Simulation summary

r²SCAN gives ZnGa2Al4 (R-3m) a bulk modulus of 81 GPa.
r²SCAN gives rhombohedral La3Ni8In (R3m) a bulk modulus of 117 GPa.
r²SCAN predicts that monoclinic CaBiZnVO6 (P2_1) has a bulk modulus of 118 GPa.
r2SCAN+rVV10 gives Na6PbI8 (Fm-3m) a bulk modulus of 16 GPa.
r²SCAN gives orthorhombic Mn6Co5Ge (Cmmm) a bulk modulus of 104 GPa.
r²SCAN gives CaAuInGa (Amm2) a bulk modulus of 68 GPa.
PBEsol gives tetragonal NdTiGe (P4/nmm) a bulk modulus of 78 GPa.
r²SCAN predicts that hexagonal Hf6CoAs2 (P-62m) has a bulk modulus of 146 GPa.
r²SCAN gives TiSi2-type TiGe2 a bulk modulus of 122 GPa.
r²SCAN gives orthorhombic La4Ni3Pd (Pmm2) a bulk modulus of 61 GPa.
r²SCAN gives Cu3Au-type LiAu3 a bulk modulus of 114 GPa.
HSE06 predicts that orthorhombic LaNiB2 (Amm2) has a bulk modulus of 119 GPa.